Task: estimate the LDA result for FeB2 [Pmmn].
Answer: volume of the unit cell 43.89 Å³ and number of atoms in the cell 6

Task: estimate the PBEsol result for ScTi2FeO6 [R3].
Answer: unit-cell volume (hexagonal axes) 314.6 Å³ and number of atoms in the cell 30

Q: What does TM give for Zr3Sc3Ru2Au4 [I4/mmm]?
A: The cell volume V (Z = 2) is 443.5 Å³ and the volume per atom is 18.48 Å³.

Q: What does SCAN+rVV10 give for TiSnPtS6 [R3]?
A: The volume of the conventional unit cell (hexagonal axes, 27 atoms) is 560.4 Å³ and the volume per atom is 20.76 Å³.

Q: What does r²SCAN+rVV10 give for C11H11BrN2O2 [P21]?
A: The unit cell volume (54 atoms) is 516.8 Å³.

Q: What does r²SCAN+rVV10 give for Y4Th3Te12 [C2/m]?
A: The cell volume (38 atoms) is 1411 Å³.

Task: estimate the BEEF-vdW result for PtNi2Si3 [P4/mmm].
Answer: unit-cell volume 75.18 Å³, number of formula units Z 1 and volume per atom 12.53 Å³

Q: What does r²SCAN+SOC give for SrZrPt2 [P4/mmm]?
A: The conventional cell volume (4 atoms) is 86.87 Å³.

Task: estimate the r2SCAN result for TlCuIF2 [P21/m].
Answer: volume of the unit cell 217.8 Å³ and number of atoms in the cell 10

Q: What does r²SCAN+U give for KLiCa2Mn2V4(PO4)6 [P1]?
A: The conventional cell volume is 466.4 Å³, the number of formula units Z is 1 and the volume per atom is 11.66 Å³.

Q: What does r2SCAN give for Ra(N3)2 [P21/m]?
A: The unit cell volume is 243.5 Å³ and the number of atoms in the cell is 14.

Q: What does PBEsol give for Cd3Zn5S6Se2 [P3m1]?
A: The volume of the unit cell is 351.0 Å³ and the number of formula units Z is 1.